Calculated properties

GGA-PBEsol run on Nb5MoCo4 (space group P4/mmm), -1% biaxial strain in the (001) plane finished: average DOS within approximately ±0.2 eV of the Fermi level = 1.167 states/eV per atom, elastic strain energy = 3.990 meV atom⁻¹, mean in-plane normal stress in the tension-positive convention = -3.871 GPa